First-principles data

Crystal, Space group, Theory, Result
Ag3Al2Zn7, P2/m, r²SCAN, "Drude plasma frequency 6.06 eV; √⟨v_F²⟩ 9.92 ×10⁵ m/s; figure of merit ρ0λ 14.2 ×10⁻¹⁶ Ω m²; lowest plasma frequency ωp 5.65 eV; ωp,max 6.31 eV; product of resistivity and electron mean free path along the most favourable axis 12.8 ×10⁻¹⁶ Ω m²"
CuMgPdSr, R3m, r²SCAN, "Drude plasma frequency 5.08 eV; √⟨v_F²⟩ 7.71 ×10⁵ m/s; figure of merit ρ0λ 15.5 ×10⁻¹⁶ Ω m²; lowest plasma frequency ωp 3.83 eV; ωp,max 5.60 eV; product of resistivity and electron mean free path along the most favourable axis 13.6 ×10⁻¹⁶ Ω m²"
Al5CuLaPd, Imm2, r²SCAN, "Drude plasma frequency 4.47 eV; √⟨v_F²⟩ 6.69 ×10⁵ m/s; figure of merit ρ0λ 17.3 ×10⁻¹⁶ Ω m²; lowest plasma frequency ωp 4.03 eV; ωp,max 4.98 eV; product of resistivity and electron mean free path along the most favourable axis 14.2 ×10⁻¹⁶ Ω m²"
Ga7Pt4Sr3, C2/m, r²SCAN, "Drude plasma frequency 3.64 eV; √⟨v_F²⟩ 5.42 ×10⁵ m/s; figure of merit ρ0λ 21.4 ×10⁻¹⁶ Ω m²; lowest plasma frequency ωp 2.53 eV; ωp,max 4.91 eV; product of resistivity and electron mean free path along the most favourable axis 12.3 ×10⁻¹⁶ Ω m²"
Mn3Si5, P-4n2, r²SCAN, "Drude plasma frequency 0.86 eV; √⟨v_F²⟩ 0.92 ×10⁵ m/s; figure of merit ρ0λ 65.6 ×10⁻¹⁶ Ω m²; lowest plasma frequency ωp 0.40 eV; ωp,max 1.01 eV; product of resistivity and electron mean free path along the most favourable axis 48.1 ×10⁻¹⁶ Ω m²"
KNa9Tl3, C2/m, r²SCAN, "Drude plasma frequency 3.56 eV; √⟨v_F²⟩ 6.08 ×10⁵ m/s; figure of merit ρ0λ 25.5 ×10⁻¹⁶ Ω m²; lowest plasma frequency ωp 2.89 eV; ωp,max 4.50 eV; product of resistivity and electron mean free path along the most favourable axis 17.6 ×10⁻¹⁶ Ω m²"
CuIn2MnSe4, I-42m, r2SCAN+rVV10, "Drude plasma frequency 2.46 eV; √⟨v_F²⟩ 3.71 ×10⁵ m/s; figure of merit ρ0λ 34.5 ×10⁻¹⁶ Ω m²; lowest plasma frequency ωp 2.37 eV; ωp,max 2.50 eV; product of resistivity and electron mean free path along the most favourable axis 32.4 ×10⁻¹⁶ Ω m²"
La3Rh2Au4, C2/m, r²SCAN, "Drude plasma frequency 2.96 eV; √⟨v_F²⟩ 4.07 ×10⁵ m/s; figure of merit ρ0λ 24.1 ×10⁻¹⁶ Ω m²; lowest plasma frequency ωp 2.58 eV; ωp,max 3.29 eV; product of resistivity and electron mean free path along the most favourable axis 20.2 ×10⁻¹⁶ Ω m²"
I3La3Sb, I4132, r2SCAN+rVV10, Drude plasma frequency 1.53 eV; √⟨v_F²⟩ 2.25 ×10⁵ m/s; figure of merit ρ0λ 53.5 ×10⁻¹⁶ Ω m²
Ag5RbSe3, P4/nbm, r²SCAN, "Drude plasma frequency 0.60 eV; √⟨v_F²⟩ 2.42 ×10⁵ m/s; figure of merit ρ0λ 448 ×10⁻¹⁶ Ω m²; lowest plasma frequency ωp 0.50 eV; ωp,max 0.64 eV; product of resistivity and electron mean free path along the most favourable axis 369 ×10⁻¹⁶ Ω m²"
PdRu, P4/nmm, r²SCAN, "Drude plasma frequency 7.19 eV; √⟨v_F²⟩ 5.30 ×10⁵ m/s; figure of merit ρ0λ 5.30 ×10⁻¹⁶ Ω m²; lowest plasma frequency ωp 5.04 eV; ωp,max 8.05 eV; product of resistivity and electron mean free path along the most favourable axis 4.19 ×10⁻¹⁶ Ω m²"
Ba2Ga2In, C2/c, r²SCAN, "Drude plasma frequency 2.47 eV; √⟨v_F²⟩ 3.54 ×10⁵ m/s; figure of merit ρ0λ 31.6 ×10⁻¹⁶ Ω m²; lowest plasma frequency ωp 1.70 eV; ωp,max 3.46 eV; product of resistivity and electron mean free path along the most favourable axis 18.5 ×10⁻¹⁶ Ω m²"
Pd2Pt8Zn, C2/m, r²SCAN, "Drude plasma frequency 3.60 eV; √⟨v_F²⟩ 2.53 ×10⁵ m/s; figure of merit ρ0λ 11.3 ×10⁻¹⁶ Ω m²; lowest plasma frequency ωp 3.23 eV; ωp,max 3.81 eV; product of resistivity and electron mean free path along the most favourable axis 10.2 ×10⁻¹⁶ Ω m²"
Au3Zn8, C2/m, r²SCAN, "Drude plasma frequency 6.90 eV; √⟨v_F²⟩ 12.7 ×10⁵ m/s; figure of merit ρ0λ 13.8 ×10⁻¹⁶ Ω m²; lowest plasma frequency ωp 5.95 eV; ωp,max 7.48 eV; product of resistivity and electron mean free path along the most favourable axis 12.3 ×10⁻¹⁶ Ω m²"
Al4Ca2NiSi2, I4/mmm, r²SCAN, "Drude plasma frequency 2.27 eV; √⟨v_F²⟩ 3.07 ×10⁵ m/s; figure of merit ρ0λ 36.8 ×10⁻¹⁶ Ω m²; lowest plasma frequency ωp 1.49 eV; ωp,max 2.57 eV; product of resistivity and electron mean free path along the most favourable axis 31.2 ×10⁻¹⁶ Ω m²"
Ca2VPt3Si4, P-4m2, r²SCAN, "Drude plasma frequency 2.06 eV; √⟨v_F²⟩ 2.45 ×10⁵ m/s; figure of merit ρ0λ 30.6 ×10⁻¹⁶ Ω m²; lowest plasma frequency ωp 1.31 eV; ωp,max 2.35 eV; product of resistivity and electron mean free path along the most favourable axis 23.8 ×10⁻¹⁶ Ω m²"
FeIrRhW, I-4m2, r²SCAN, "Drude plasma frequency 5.71 eV; √⟨v_F²⟩ 5.81 ×10⁵ m/s; figure of merit ρ0λ 9.40 ×10⁻¹⁶ Ω m²; lowest plasma frequency ωp 5.66 eV; ωp,max 5.83 eV; product of resistivity and electron mean free path along the most favourable axis 9.36 ×10⁻¹⁶ Ω m²"
B6Hf2Y, P6/mmm, r²SCAN, "Drude plasma frequency 5.33 eV; √⟨v_F²⟩ 8.72 ×10⁵ m/s; figure of merit ρ0λ 15.2 ×10⁻¹⁶ Ω m²; lowest plasma frequency ωp 5.08 eV; ωp,max 5.46 eV; product of resistivity and electron mean free path along the most favourable axis 14.2 ×10⁻¹⁶ Ω m²"
Ca2Ge3Pt7Sc, I-4m2, r²SCAN, "Drude plasma frequency 2.94 eV; √⟨v_F²⟩ 4.56 ×10⁵ m/s; figure of merit ρ0λ 28.0 ×10⁻¹⁶ Ω m²; lowest plasma frequency ωp 1.31 eV; ωp,max 3.49 eV; product of resistivity and electron mean free path along the most favourable axis 20.2 ×10⁻¹⁶ Ω m²"
AcGe2LiPt2, P-3m1, r²SCAN, "Drude plasma frequency 5.17 eV; √⟨v_F²⟩ 6.04 ×10⁵ m/s; figure of merit ρ0λ 12.7 ×10⁻¹⁶ Ω m²; lowest plasma frequency ωp 2.26 eV; ωp,max 6.13 eV; product of resistivity and electron mean free path along the most favourable axis 9.48 ×10⁻¹⁶ Ω m²"
AgPd3Zr8, P4/mmm, r²SCAN, "Drude plasma frequency 3.89 eV; √⟨v_F²⟩ 4.65 ×10⁵ m/s; figure of merit ρ0λ 16.4 ×10⁻¹⁶ Ω m²; lowest plasma frequency ωp 3.06 eV; ωp,max 4.24 eV; product of resistivity and electron mean free path along the most favourable axis 13.5 ×10⁻¹⁶ Ω m²"
Ag2GaY, P63/mmc, r²SCAN, "Drude plasma frequency 4.78 eV; √⟨v_F²⟩ 5.71 ×10⁵ m/s; figure of merit ρ0λ 13.5 ×10⁻¹⁶ Ω m²; lowest plasma frequency ωp 3.68 eV; ωp,max 5.24 eV; product of resistivity and electron mean free path along the most favourable axis 12.1 ×10⁻¹⁶ Ω m²"
Ca3Ni2Zn9, Immm, r²SCAN, "Drude plasma frequency 4.35 eV; √⟨v_F²⟩ 5.31 ×10⁵ m/s; figure of merit ρ0λ 14.9 ×10⁻¹⁶ Ω m²; lowest plasma frequency ωp 3.65 eV; ωp,max 5.11 eV; product of resistivity and electron mean free path along the most favourable axis 11.0 ×10⁻¹⁶ Ω m²"
InPt2SnSr, P21/m, r²SCAN, "Drude plasma frequency 4.26 eV; √⟨v_F²⟩ 6.29 ×10⁵ m/s; figure of merit ρ0λ 18.0 ×10⁻¹⁶ Ω m²; lowest plasma frequency ωp 2.63 eV; ωp,max 5.26 eV; product of resistivity and electron mean free path along the most favourable axis 12.3 ×10⁻¹⁶ Ω m²"